r²SCAN+rVV10 run on YCs₃Sb₂Te₆ (C2/m) finished: field gradient Vzz (Y) = 1.84 ×10²¹ V/m², field gradient's asymmetry (Y) = 0.04, field gradient Vzz (Sb) = -1.23 ×10²¹ V/m², field gradient's asymmetry (Sb) = 0.01, quadrupole coupling size (Sb) = 16.2 MHz, highest NQR line (Sb) = 4.85 MHz